Calculated properties

| Formula | Symmetry | Method | Remark | Result |
|---|---|---|---|---|
| CuO | P4/mbm | r²SCAN | the magnetic order is undecided | total magnetic moment 0.49 μB per formula unit |
| Cs₂KGaAs₂ | Ibam | rev-vdW-DF2 | - | magnetic moment per formula unit 0.00 μB |
| SiH₅SBr | Cm | r²SCAN+rVV10 | - | magnetic moment per formula unit 0.00 μB |
| LiSb₂As | P4/mmm | r²SCAN+rVV10 | - | total spin moment 0.00 μB/formula unit |
| MgCuGe2O4 | Pm | GGA-PBE | doubtful | net magnetic moment 0.48 μB per formula unit |
| Ba₄Fe₄O₁₁ | Cmmm | r²SCAN+U | - | total magnetic moment 0.00 μB per formula unit |
| Na₆SnAs | P-6m2 | r²SCAN | - | total spin moment 0.00 μB per formula unit |
| Fe₅Pt₂PdNi₂ | P4/mmm | r²SCAN | another spin order may be lower | net moment per formula unit 17.50 μB |
| Ta2MoO6 | P-31m | PBEsol+U | other calculations of this phase find no net moment | magnetic moment per formula unit 3.72 μB |
| MnBr₃ | Fddd | r²SCAN+rVV10 | - | total spin moment per formula unit 0.00 μB |
| BaVNiP2 | I-4m2 | GGA-PBEsol | - | total spin moment 0.94 μB per formula unit |
| KGdO₂ | R-3m | PBEsol+SOC | other calculations of this phase find no net moment | total spin moment 6.95 μB/formula unit |